Q: What does r²SCAN give for Sc12AgAl3 in P4/mmm?
A: The unit cell volume (Z = 1) is 350.7 Å³ and the volume per atom is 21.92 Å³.

Task: estimate the r²SCAN result for LaAcF₆ in No. 200.
Answer: unit-cell volume 104.2 Å³ and number of atoms in the cell 8

Q: What does r²SCAN give for In₃Sn in No. 65?
A: The volume of the unit cell (8 atoms) is 213.2 Å³.

Q: What does PBE+D3 give for spinel CuRh₂S₄?
A: The unit cell volume is 926.8 Å³ and the number of formula units Z is 8.

Task: estimate the r2SCAN+U result for CeOCl in No. 129.
Answer: volume of the conventional unit cell (Z = 2) 114.7 Å³

Task: estimate the r²SCAN result for Ca₂ZnP in No. 38.
Answer: cell volume 187.0 Å³ and number of formula units Z 2

Q: What does HSE06 give for Ca3YPt4 in I4/mmm?
A: The cell volume V (16 atoms) is 339.6 Å³.

Task: estimate the r2SCAN+rVV10 result for NaLiCoS₂ in No. 8.
Answer: unit-cell volume (10 atoms) 173.5 Å³

Q: What does r²SCAN give for KPt₄SbTe₃ in No. 12?
A: The conventional cell volume is 1041 Å³, the number of atoms in the cell is 36 and the volume per atom is 28.91 Å³.

Task: estimate the r²SCAN result for AuCuSn2 in P312.
Answer: volume of the unit cell (12 atoms) 249.8 Å³

Q: What does PET-OMat-S (machine-learned potential) give for Sc₃ZrCu₂ in No. 123?
A: The conventional cell volume (6 atoms) is 115.9 Å³.

Q: What does r²SCAN give for CoCrN₂ in No. 160?
A: The unit cell volume (hexagonal axes) is 123.4 Å³ and the number of atoms in the cell is 12.